DFT results

According to r2SCAN, Mn3TiSe6 in R3 has a rms displacement at 298 K (Mn, c) of 0.108 Å, a rms displacement at 298 K (Mn, perpendicular to c) of 0.104 Å, a rms displacement at 298 K (Ti, c) of 0.114 Å, a rms displacement at 298 K (Ti, perpendicular to c) of 0.117 Å, a rms displacement at 298 K (Se, c) of 0.114 Å and a rms displacement at 298 K (Se, perpendicular to c) of 0.102 Å.

According to r2SCAN, BaSr₂O₃ in P3̄m1 has a rms displacement at 298 K (Ba, c) of 0.091 Å, a rms displacement at 298 K (Ba, perpendicular to c) of 0.087 Å, a rms displacement at 298 K (Sr, c) of 0.080 Å, a rms displacement at 298 K (Sr, perpendicular to c) of 0.082 Å, a rms displacement at 298 K (O, c) of 0.096 Å and a rms displacement at 298 K (O, perpendicular to c) of 0.096 Å.

At the r2SCAN level, CaAs2O6 in P-31m shows a rms displacement at 298 K (Ca, c) of 0.069 Å, a rms displacement at 298 K (Ca, perpendicular to c) of 0.084 Å, a rms displacement at 298 K (As, c) of 0.067 Å, a rms displacement at 298 K (As, perpendicular to c) of 0.053 Å, a rms displacement at 298 K (O, c) of 0.078 Å and a rms displacement at 298 K (O, perpendicular to c) of 0.071 Å.

At the r²SCAN+rVV10 level, Cu₂InGaTe₄ in I4̄ shows a rms displacement at 298 K (Cu, c) of 0.127 Å, a rms displacement at 298 K (Cu, perpendicular to c) of 0.131 Å, a rms displacement at 298 K (In, c) of 0.116 Å, a rms displacement at 298 K (In, perpendicular to c) of 0.116 Å, a rms displacement at 298 K (Ga, c) of 0.111 Å and a rms displacement at 298 K (Ga, perpendicular to c) of 0.112 Å.